First-principles data

According to r2SCAN+U+rVV10, NaTiI4 in P2/m has a magnetization M of 0.17 μB/atom. At the r2SCAN+U level, A-site-ordered perovskite Cu3NaO12Ru4 shows a magnetization M of 0.30 μB/atom. According to r2SCAN meta-GGA, CIn2Ti4 in I41/amd, #141 has a magnetization M of 0.20 μB/atom. At the r2SCAN+rVV10 level, Cl6PtW in C2/m, #12 shows a magnetization M of 0.00 μB/atom. At the DFT (PBEsol) level, FeIr5Ta2 in Amm2, #38 shows a magnetization M of 0.08 μB/atom. According to MVS, Ir3Ni in R-3m, #166 has a magnetization M of 0.27 μB/atom. According to r2SCAN+U, NiTiSiO5 in Pnma has a magnetization M of 0.00 μB/atom. At the r2SCAN meta-GGA level, FHPu in P4/nmm, #129 shows a magnetization M of 1.99 μB/atom. At the r2SCAN+rVV10 level, La2PSi in Cmcm, #63 shows a magnetization M of 0.00 μB/atom. At the r2SCAN meta-GGA level, Ag6SnZn in Amm2, #38 shows a magnetization M of 0.00 μB/atom. At the r2SCAN meta-GGA level, Ga4SnSb2Se in I-42m shows a magnetization M of 0.00 μB/atom. According to rev-vdW-DF2, SSeV in Cm, #8 (keeping the MoSSe lattice) has a magnetization M of 0.27 μB/atom. According to HSE06 hybrid DFT, spherocobaltite (cobalt carbonate) (remark: in its own antiferromagnetic order) has a magnetization M of 0.00 μB/atom. At the r2SCAN meta-GGA level, Ca2LaO6Pt in P21/c, #14 shows a magnetization M of 0.10 μB/atom. According to r2SCAN+rVV10, Br4IPd in P-1, #2 has a magnetization M of 0.00 μB/atom. At the r2SCAN meta-GGA level, CoIrTa in P63/mmc, #194 shows a magnetization M of 0.00 μB/atom.